DFT results

* TiPoO4 (space group Pnna): r2SCANh calculated VBM–CBM gap 3.70 eV
* Sr₃Ca₃As₄P₂ (space group P6̄2m, no. 189): hybrid DFT (HSE06) calculated VBM–CBM gap 0.73 eV
* Co2Ge (space group Pnma): DFT (r2SCAN) calculated VBM–CBM gap 0.00 eV [experiment: Co2Ge (hexagonal, P63/mmc): band gap = 0 eV (metallic, no gap)]
* MgTiW(PO₄)₃ (space group Cc, no. 9): hybrid DFT (HSE06) calculated VBM–CBM gap 1.74 eV